Calculated properties

[r2SCAN meta-GGA] Bi4Ni4ZrHf2 (I-42m): largest longitudinal component of the piezoelectric stress tensor in any direction = 0.14 C/m2, highest longitudinal piezoelectric charge constant d = 1.2 pC/N, largest piezoelectric shear constant d = 2.3 pC/N, magnitude of dh = 0.0 pC/N, maximum longitudinal g coefficient = 5.6 mV m/N, highest electromechanical coupling constant K² (thickness mode) = 0.0 %
[DFT-LDA] ordered Cd0.75Mg0.25S0.25Se0.75 (Pm): volume per atom = 26 Å3/atom